| Formula | Symmetry | Case | Method | Remark | Total magnetic moment per atom [μB/atom] |
|---|---|---|---|---|---|
| ReOs₂ | Cmcm | - | r²SCAN | - | 0.00 |
| TiNbIn₂ | P4/mmm | - | r²SCAN | - | 0.00 |
| Zr₆ZnGa₂ | P6̄2m | - | r²SCAN | - | 0.00 |
| Fe₂SnCl₈ | C2/m | - | r2SCAN+U+rVV10 | - | 0.00 |
| V₂RhPt₅ | Pbam | - | r²SCAN | - | 0.24 |
| Cs2IrOCl5 | Cmcm | (001) surface, 17.3 Å film | DFT-LDA | - | 0.22 |
| Ba₅CaGa₄ | C2/m | - | r²SCAN | - | 0.00 |
| ScTiIr | - | (001) slab, thickness t ≈ 8 Å (ordered-cell indices), Y substitution at the outermost Sc sites | HSE | - | 0.20 |
| Ca₂MnGaS₅ | Cmc2₁ | - | r²SCAN | - | 0.00 |
| Na4NiF6 | R-3c | - | r2SCAN+U | - | 0.18 |
| AgMnS₂ | P6₃/mmc | - | r²SCAN | doubtful: it relaxed to a cell whose proportions differ from the given one's by over 8% | 1.00 |
| Sr₃MnSnO₇ | I4mm | - | BEEF-vdW | not the ground state | 0.25 |
| FeCoSi | P63/mmc | - | GGA-PBEsol | - | 0.72 |
| LaFeF6 | Fm-3m | +0.8% biaxial strain in the (110) plane | GGA-PBEsol | - | 0.62 |
| Mg₂₁Al₂O₂₄ | C2/m | - | r²SCAN | - | 0.00 |
| TiMnIrRu | F4̄3m | - | GGA-PBEsol | - | 1.00 |